Computed values

compound	symmetry	method	remark	total spin moment [μB/formula unit]
MnNiCu2	I-4m2, #119	DFT-r2SCAN	-	4.35
α-molybdenum disilicide	I4/mmm, #139	DFT-r2SCAN	-	0.00
NpNiSi3	I4mm, #107	DFT-r2SCAN	-	3.92
GaAlO3	P6_3/mmc, #194	DFT-HSE06	-	0.00
RbMnFeF6	C2/c, #15	PBE+U	-	0.00
MgFe6P4	P-6m2	DFT-PBE	-	0.00
cubic perovskite potassium magnesium hydride	-	r2SCAN+rVV10	-	0.00
Dy2Mo2O7	Fd-3m	DFT-r2SCAN	4f moments left out	4.00
Ba2Fe2OSe2F2	I4/mmm, #139	DFT (LDA)	other calculations of this phase find no net moment	7.73
Sc11W5O32	P2, #3	r2SCAN+U	the magnetic order is undecided	1.00
NiAgPd2Au2	P3m1	DFT-r2SCAN	another spin order may be lower	0.87
Lu(BF4)F2	P21/m	DFT-r2SCAN	-	0.00